Computed values

ordered CuBr0.5Cl0.5 (P-4m2, #115) by PET-OMAD-S (machine-learned potential) → enthalpy of mixing ΔH_mix from the F-43m end members CuBr and CuCl 3.211 meV/atom
Li2CuF4 (P2/c, #13) by DFT (r2SCAN) → mass per unit volume 3.58 g/cm3, decomposition energy ΔEd (compound minus competing phases) 64 meV/atom, atomization energy per atom 4.04 eV/atom
SrBe2P2 (P-3m1, #164) by hybrid DFT (HSE06) → volume 17.3 A^3/atom
Ba2TbSbO6 (Fm-3m) by hybrid DFT (HSE06) (remark: 4f levels left out) → computed bandgap 5.90 eV
NbIn4S2 (P3m1) by DFT (r2SCAN) → volume 23.4 A^3/atom
Li2AsBiO6 (R3, #146) by hybrid DFT (HSE06) → computed bandgap 3.11 eV
Tl3OsO5 (Pmma), transition: Néel by r2SCAN fit to orders, mean field → mean-field T_N from exchange constants fitted to magnetic orderings 83 K
cubic K2PtBr6 (Fm-3m) by DFT (r2SCAN) → magnetic moment 0.00 μB per atom